Calculated properties

monoclinic AgO4Se (C2/c, monoclinic); r2SCAN and HSE06; frequency of the strongest IR mode: 791 cm⁻¹; intensity of the strongest IR band: 1003 km/mol; ΣI_IR: 3561 km/mol; max. polar LO freq.: 890 cm⁻¹
Cs<sub>3</sub>As<sub>2</sub>Cl<sub>9</sub> (P-3m1); r2SCAN+rVV10; crystal density: 3.49 g/cm^3; E<sub>compound</sub> − E<sub>competing</sub> phases: -53 meV atom⁻¹; E<sub>coh</sub>: 3.05 eV/atom
AuYBaSi<sub>3</sub> (Fmmm); DFT (r2SCAN); number of electrons in occupied 5p states per Ba atom: 6.0; occupied Ba 5p band centre relative to E<sub>F</sub>: -13.42 eV; number of electrons in occupied 4d states per Y atom: 2.1; occupied Y 4d band centre relative to E<sub>F</sub>: -2.32 eV; number of electrons in occupied 5d states per Au atom: 9.6; occupied Au 5d band centre relative to E<sub>F</sub>: -5.54 eV
monoclinic ZrO2 (P21/c), Ga on Zr's site next to La on Zr's site; hybrid DFT (HSE06) (remark: the host may rearrange around Ga_Zr–La_Zr(0)); total spin moment for q = 0: 0 μB
GaScSr<sub>2</sub>S<sub>5</sub> (Cmc2<sub>1</sub>); DFT (r2SCAN) (remark: signs depend on the cell's orientation); piezoelectric stress coefficient e<sub>15</sub>: 0.15 C/m²; piezoelectric stress coefficient e<sub>24</sub>: -0.05 C/m²; piezoelectric stress coefficient e<sub>31</sub>: 0.11 C/m²; piezoelectric stress coefficient e<sub>32</sub>: 0.25 C/m²; piezoelectric stress coefficient e<sub>33</sub>: 0.04 C/m²
K<sub>3</sub>SbSe<sub>4</sub> (R3c); r2SCAN+rVV10; elastic constant C<sub>11</sub>: 22.6 GPa; elastic constant C<sub>12</sub>: 13.1 GPa; elastic constant C<sub>13</sub>: 14.6 GPa; elastic constant C<sub>33</sub>: 28.0 GPa; elastic constant C<sub>44</sub>: 9.6 GPa; elastic constant C<sub>14</sub>: 2.3 GPa
I-43d Sc4C3(100) on P4/nmm BiOF(001); r2SCAN+rVV10 with HSE06 band edges; VBM of Sc<sub>4</sub>C<sub>3</sub> relative to BiOF: 2.40 eV
ordered Ga<sub>0.75</sub>Al<sub>0.25</sub>N (Cm), C incorporated on the N sublattice (C<sub>N</sub>), site 2a at 0.44 0 0.77; r2SCAN with HSE06 band edges; E<sub>ZPL</sub> (electron capture, initial charge 0): 2.51 eV; lattice reorganization energy λ (e⁻ capture, initial q = 0): 0.50 eV; average phonon energy for electron capture in charge state 0: 61 meV; lower bound on the Huang–Rhys factor S for electron capture in charge state 0: 8.1; emission peak energy for radiative electron capture in charge state 0: 2.01 eV
AlRhZr<sub>4</sub> (I422); DFT (r2SCAN); 400–700 nm absorption cross section per volume of a sphere in water in the small-particle limit: 16 μm²/μm³; 700–1350 nm absorption cross section per volume of a sphere in water in the small-particle limit: 4.1 μm²/μm³
Ta<sub>2</sub>Hg<sub>2</sub>O<sub>7</sub> (Fd-3m); DFT (r2SCAN); ⟨V<sub>Bader</sub>⟩(Hg): 18.5 Å^3; ⟨V<sub>Bader</sub>⟩(Ta): 8.8 Å^3; ⟨V<sub>Bader</sub>⟩(O): 12.8 Å^3
ordered ZnBr<sub>0.5</sub>Cl<sub>1.5</sub> (Pmm2); r2SCAN+rVV10; shortest Zn–Cl distance: 2.28 Å; shortest Zn–Br distance: 2.40 Å
CaMnP2O7 (P-1); hybrid DFT (HSE06); magnitude of the largest Mn magnetic moment within atomic spheres: 4.31 μB
Lu6In2O (Fm-3m), -1% biaxial strain in the (001) plane; PET-MAD-S 1.6 (machine-learned potential); strain energy per atom: 0.843 meV atom⁻¹; average in-plane stress (tensile positive): -0.661 GPa
rhombohedral KNdTe<sub>2</sub> (0001)/fluorite CaF<sub>2</sub> (111); r2SCAN+rVV10; interface separation energy: 0.170 J m-2; shortest film–substrate distance: 2.71 Å; interface dipole (ID): -0.346 eV
IrNi<sub>2</sub>Te<sub>6</sub> (C2/m); r2SCAN+rVV10; electronic density of states N(E<sub>F</sub>) with SO coupling: 0.35 per eV per atom
GaRb<sub>3</sub>F<sub>6</sub> (P2<sub>1</sub>/c); DFT (r2SCAN); shortest Ga–F distance: 1.90 Å; shortest Rb–F distance: 2.68 Å
BaCo2Pb2 (I4/mmm); DFT (r2SCAN); density of electronic states g(E) within roughly 0.2 eV on either side of the Fermi level: 1.015 states/eV per atom; spin polarisation in the vicinity of the Fermi level: -44.46 %; maximum site-projected spin moment: 1.545 μB
Co<sub>3</sub>VNb<sub>4</sub>N (R-3m); DFT-PBEsol; G: 93 GPa; Young modulus: 249 GPa
Bi<sub>2</sub>O<sub>7</sub>Se<sub>2</sub> (P4<sub>2</sub>/ncm); a fit to the RPA's screening (on r2SCAN's bands); inverse screening length μ: 1.32 Å⁻¹
Si<sub>1−x</sub>Ge<sub>x</sub> (x = 0.891) (Fd-3m), random substitutional alloy; hybrid DFT (HSE06); theoretical E<sub>g</sub> (with SOC): 0.82 eV; theoretical E<sub>g</sub>^dir: 1.13 eV; theoretical band gap bowing parameter: 0.14 eV
Fe<sub>2</sub>GeO<sub>4</sub> (I4<sub>1</sub>/a); r2SCAN+U; mean net atomic charge of Fe from Bader analysis: 1.48 e; mean net atomic charge of Ge from Bader analysis: 2.42 e; mean net atomic charge of O from Bader analysis: -1.35 e
Ga<sub>4</sub>PtPdY<sub>2</sub> (Amm2); DFT (r2SCAN); ρ × λ (worst axis): 20.8 ×10⁻¹⁶ Ω m²
ordered Mg<sub>0.25</sub>Cd<sub>0.75</sub>O (P-43m); DFT (r2SCAN) (remark: without LO-TO splitting); maximum zone-center phonon frequency (no LO-TO splitting): 504 cm⁻¹
BiLaO<sub>4</sub> (C2/c); DFT (r2SCAN); √⟨u²⟩ per Cartesian component for La at 0 K: 0.032 Å; √⟨u²⟩ per Cartesian component for Bi at 0 K: 0.028 Å; √⟨u²⟩ per Cartesian component for O at 0 K: 0.059 Å
Sr<sub>3</sub>Sb<sub>2</sub>P (P-62m), +2.4% shear strain between [1-100] and [11-20]; hybrid DFT (HSE06); mean nearest-neighbor separation: 2.936 Å; min. P–1NN distance: 2.314 Å; first-shell P bond distance (max.): 2.314 Å
BiZrHfP (P-3m1); DFT (r2SCAN); theoretical energy gap: 0.00 eV
tetragonal Zr<sub>2</sub>Ni (110)/orthorhombic GeF<sub>2</sub> (101); r2SCAN+rVV10 (remark: this method failed a lab check: work of separation); interface separation energy: 3.53 J m-2
AlNiRh (P3m1); DFT-PBEsol (remark: without LO-TO splitting); maximum zone-center phonon frequency (no LO-TO splitting): 374 cm⁻¹
CaLa2Rh4Ga3 (P-4m2); DFT (r2SCAN); DOS(E<sub>F</sub>): 0.46 per eV per atom
Sr2CaRuSe6 (I4/m); DFT-PBEsol; frequency of the lowest Γ-point optical mode (negative values denote imaginary frequencies): -112.0 cm⁻¹
rutile-like CoC<sub>4</sub>N<sub>6</sub>; hybrid DFT (HSE06); high-frequency dielectric constant ε<sub>∞</sub>: 2.87; refractive index: 1.69; birefringence: 0.475; reflectance R (hν < E<sub>g</sub>): 0.066; electronic dipole polarizability: 14.4 Å³ per formula unit
PtMgLa<sub>2</sub>O<sub>6</sub> (P2<sub>1</sub>/c), (1 1 1) face, top layer O, then 3 O; DFT (r2SCAN); E<sub>CBM</sub> − E<sub>SS</sub> (lowest unoccupied surface state): 1.65 eV; isotropic surface stress f (tensile positive): 1.4 N/m